| compound | space group | theory | result |
|---|---|---|---|
| BiSbSe₃ | R3m, No. 160 | PBE+D3 | conventional cell volume (hexagonal axes, 15 atoms) 422.5 Å³ |
| ZnSeBr | P2/m, No. 10 | r2SCAN+rVV10 | volume of the conventional unit cell (6 atoms) 156.5 Å³ |
| Bi₂Ca₄Te₃I₂ | P3̄m1, No. 164 | optB86b-vdW | cell volume (11 atoms) 390.5 Å³; volume per atom 35.50 Å³ |
| Ge₃AsO₄F₃ | R3, No. 146 | MACE-MPA-0 (machine-learned potential) | unit cell volume (hexagonal axes, Z = 3) 615.3 Å³ |
| TiCoCs₄O₆ | Amm2, No. 38 | r2SCAN+U | cell volume V 551.3 Å³; number of formula units Z 2 |
| TaMgN₂ | P6₃/mmc, No. 194 | DFT-r2SCAN | cell volume V 165.9 Å³; number of formula units Z 4; volume per atom 10.37 Å³ |
| Al₄GaP₅ | I4̄, No. 82 | DFT-PBEsol | unit cell volume 408.0 Å³; number of formula units Z 2 |
| strontium hydride (SrH₂) | Fm3̄m, No. 225 | PBE+D2 | unit cell volume 196.0 Å³; number of atoms in the cell 12; volume per atom 16.34 Å³ |
| SrAg2Sn2 | I4/mmm | DFT-r2SCAN | cell volume (Z = 2) 256.6 Å³; volume per atom 25.66 Å³ |
| LiMnO2 | P1 | DFT-r2SCAN | cell volume 178.8 Å³; number of atoms in the cell 20 |
| indium(I) chloride (InCl) | Cmcm, No. 63 | DFT (LDA) | unit-cell volume 209.3 Å³; number of formula units Z 4 |
| RbAgHfSe3 | P21/m | r2SCAN+rVV10 | unit cell volume (12 atoms) 318.0 Å³ |